DFT results

* oP$_{10}$-CrB$_4$(100)/MoSi2-type OsAl$_2$(001): r2SCAN+rVV10 with HSE06 band edges (remark: this method failed a lab check: a barrier's change between two metals on one substrate) electron barrier 0.53 eV, hole barrier 0.50 eV